Simulation summary

crystal & symmetry & system & method & remark & result \\
\hline
K₂ErBiTe₄ & #10 & - & r²SCAN+rVV10 & 4f levels left out & energy above hull (E_hull) 4 meV per atom; ρ 5.66 g/cm³; heat of formation with spin-orbit effects included -1.143 eV atom⁻¹ \\
K₂Pt(CO₃)₂ & #12 & - & DFT (r2SCAN) & - & energy above hull (E_hull) 22 meV per atom; atomisation energy per atom 5.12 eV atom⁻¹; ρ 4.17 g/cm³; heat of formation with spin-orbit effects included -1.514 eV atom⁻¹ \\
YMn3Ga4O12 & Im-3 & - & r²SCAN+rVV10 & not the ground state & direction-averaged hole mass mh (harmonic mean) 3.655 mₑ; largest local spin magnetic moment μ_spin 3.457 Bohr magnetons \\
Fe₂Rh₅Cu & #139 & - & DFT (r2SCAN) & - & E_f -0.06 eV atom⁻¹ \\
Ag₂MnGeTe₄ & #31 & - & r²SCAN+rVV10 & - & elastic constant C44 12.1 GPa; elastic constant C55 10.5 GPa; elastic constant C66 10.6 GPa \\
Ta₅VIr₂ & #115 & - & DFT (r2SCAN) & - & density of states at the Fermi energy including spin-orbit interaction 0.37 per eV per atom; cohesion energy calculated with SO coupling 7.41 eV atom⁻¹ \\
Li5TcO6 & C2/m & - & DFT (r2SCAN) & - & avg. on-site spring constant k of Li 58 N/m; avg. on-site spring constant k of Tc 656 N/m; avg. on-site spring constant k of O 211 N/m \\
FrCeCuS₃ & #63 & - & r²SCAN+rVV10 & - & average QTAIM atomic volume of Fr 40.4 Å^3; average QTAIM atomic volume of Ce 18.2 Å^3; average QTAIM atomic volume of Cu 13.6 Å^3; average QTAIM atomic volume of S 30.0 Å^3 \\
LaPdGe₂ & #63 & - & MACE-MPA-0 (machine-learned potential) & - & maximum phonon frequency at Γ (simulation cell) 221.4 cm^-1 \\
RhTaO₄ & #109 & - & DFT (r2SCAN) & - & average QTAIM atomic volume of Rh 11.7 Å^3; average QTAIM atomic volume of Ta 9.0 Å^3; average QTAIM atomic volume of O 11.6 Å^3 \\
MnIrAsO₆ & #163 & - & r²SCAN+U & - & E_f -1.40 eV atom⁻¹ \\
Ca₃IrO₆ & #148 & - & r²SCAN shifted to the HSE06 gap & - & no(589 nm) 2.56; nc(589 nm) 2.40 \\
Ba6TeSe2S3 & C2/m & at 300 K & r²SCAN+rVV10 & - & lattice contribution to the thermal conductivity parallel to a 3.5 W/m-K; lattice thermal conductivity along the b axis 3.4 W/m-K; c-axis phonon thermal conductivity kph 3.4 W/m-K \\
LaNiRhP₂ & #129 & - & DFT (r2SCAN) & - & elastic constant C11 234 GPa; elastic constant C12 110 GPa; elastic constant C13 107 GPa; elastic constant C33 237 GPa; elastic constant C44 104 GPa; elastic constant C66 74.6 GPa \\
BaVSi2O7 & Cmcm & - & hybrid DFT (HSE06) & - & computed minimum direct band gap 4.53 eV \\
FrAmTe₂ & #166 & - & r²SCAN+rVV10 & - & interband ε2 at 3 eV 4.2; interband ε2 at 5 eV 5.6 \\